{"formula": "rhombohedral In₅AlSb₆", "sg": "No. 146", "xc": "r²SCAN", "unit cell volume (hexagonal axes) [Å³]": 1229, "number of atoms in the cell": 36, "volume per atom [Å³]": 34.14}
{"formula": "monoclinic NbO₂", "sg": "No. 14", "xc": "HSE", "conventional cell volume [Å³]": 139.4, "number of formula units Z": 4}
{"formula": "CrOF2", "sg": "C2/c", "xc": "PET-OMat-S (machine-learned potential)", "volume of the conventional unit cell (Z = 4) [Å³]": 205.6, "volume per atom [Å³]": 12.85}
{"formula": "rhombohedral Tl₂Zr₄N₃", "sg": "No. 166", "xc": "r²SCAN", "unit cell volume (hexagonal axes, 27 atoms) [Å³]": 437.9}
{"formula": "trigonal CsRbZn₂P₂", "sg": "No. 164", "xc": "r²SCAN", "unit cell volume [Å³]": 163.5, "number of formula units Z": 1, "volume per atom [Å³]": 27.25}
{"formula": "Ca4HfZr3S12", "sg": "Pm", "xc": "HSE", "unit cell volume [Å³]": 434.6, "number of atoms in the cell": 20}
{"formula": "rhombohedral C₃H₁₂GaN", "sg": "No. 160", "xc": "r2SCAN+D3(BJ)", "cell volume (hexagonal axes, Z = 3) [Å³]": 459.4}
{"formula": "rhombohedral Cs₄PtPd", "sg": "No. 166", "xc": "r²SCAN", "conventional cell volume (hexagonal axes) [Å³]": 843.2, "number of atoms in the cell": 18, "volume per atom [Å³]": 46.84}
{"formula": "tetragonal AgI", "sg": "P4/nmm", "xc": "PBE+D4", "unit cell volume (Z = 2) [Å³]": 120.0}
{"formula": "trigonal Co₂PdSi₂", "sg": "No. 156", "xc": "PET-OMat-S (machine-learned potential)", "cell volume V (Z = 2) [Å³]": 137.4}
{"formula": "cubic Ba₂NiThO₆", "sg": "No. 225", "xc": "r2SCAN+U", "unit cell volume (40 atoms) [Å³]": 575.6}
{"formula": "orthorhombic Ca₂LaSi₄", "sg": "No. 71", "xc": "r²SCAN", "cell volume V (Z = 2) [Å³]": 317.7}
{"formula": "PdTe2", "sg": "P-3m1", "xc": "GGA-PBEsol", "unit-cell volume [Å³]": 71.58, "number of atoms in the cell": 3}
{"formula": "tetragonal HfNb₃", "sg": "No. 123", "xc": "r2SCAN+SOC", "cell volume (Z = 1) [Å³]": 75.54}
{"formula": "Ba2ZrPbO6", "sg": "I4/m", "xc": "GGA-PBEsol", "cell volume [Å³]": 300.2, "number of formula units Z": 2}
{"formula": "orthorhombic IrPTe", "sg": "No. 31", "xc": "MACE-MPA-0 (machine-learned potential)", "unit cell volume (6 atoms) [Å³]": 118.1}
{"formula": "hexagonal CdTe", "xc": "GGA-PBEsol", "cell volume (Z = 2) [Å³]": 137.1}
{"formula": "Ta2InB", "sg": "P63/mmc", "xc": "r²SCAN", "volume of the unit cell (Z = 2) [Å³]": 129.7}
{"formula": "rhombohedral MnZrO₃", "sg": "No. 161", "xc": "r²SCAN", "unit cell volume (hexagonal axes) [Å³]": 363.3, "number of formula units Z": 6}
{"formula": "In2MnZr2S6", "sg": "C2/m", "xc": "GGA-PBEsol", "volume of the conventional unit cell (Z = 2) [Å³]": 496.0}
{"formula": "orthorhombic TiNbRh₆In₄", "sg": "No. 69", "xc": "SevenNet-l3i5 (machine-learned potential)", "unit cell volume (48 atoms) [Å³]": 805.7}
{"formula": "monoclinic InGa₂As₂Sb", "sg": "No. 8", "xc": "r2SCAN+SOC", "volume of the conventional unit cell (24 atoms) [Å³]": 642.0}
{"formula": "D019 Ti₃Ga", "sg": "No. 194", "xc": "GGA-PBEsol", "volume of the unit cell (Z = 2) [Å³]": 125.7}
{"formula": "Ba3SrTaNbS9", "sg": "P3m1", "xc": "MACE-MPA-0 (machine-learned potential)", "volume of the conventional unit cell [Å³]": 416.3, "number of atoms in the cell": 15, "volume per atom [Å³]": 27.75}
{"formula": "tetragonal YCu₂Si₂", "sg": "No. 139", "xc": "GGA-PBEsol", "volume of the unit cell [Å³]": 152.5, "number of formula units Z": 2}
{"formula": "cubic Li₂BeSi", "sg": "No. 216", "xc": "r²SCAN", "conventional cell volume [Å³]": 187.2, "number of atoms in the cell": 16}
{"formula": "γ-Ge3N4", "sg": "Fd-3m", "xc": "PBE0", "conventional cell volume (Z = 8) [Å³]": 549.4}
{"formula": "cubic Pd₃Al", "sg": "No. 221", "xc": "r²SCAN", "unit cell volume (4 atoms) [Å³]": 58.18, "volume per atom [Å³]": 14.54}
{"formula": "triclinic Ag₂HgCl₃I", "sg": "No. 1", "xc": "PET-OMat-S (machine-learned potential)", "unit cell volume (7 atoms) [Å³]": 229.7}
{"formula": "K2PtCl6-type Rb₂HfCl₆", "xc": "GGA-PBEsol", "cell volume V (36 atoms) [Å³]": 1030}
{"formula": "orthorhombic RuAsO₄", "sg": "No. 65", "xc": "r²SCAN", "volume of the conventional unit cell [Å³]": 120.8, "number of atoms in the cell": 12}
{"formula": "tetragonal CsRbHfBr₆", "sg": "No. 82", "xc": "TM", "remark": "doubtful", "cell volume V (Z = 2) [Å³]": 601.9}